{"compound": "BiScS3", "space_group": "R3c", "system": "interstitial Sc (Sc_i) diffusion, ion charge: 3, path: the easiest", "method": "HSE06 on a learned potential's paths", "barrier height for migration [eV]": 1.77}